DFT results

[HSE06+D3] Bi₃SbSeTe₅ in Pm, no. 6: shortest distance from Sb to its first shell of neighbours = 2.936 Å, longest distance from Sb to its first shell of neighbours = 3.169 Å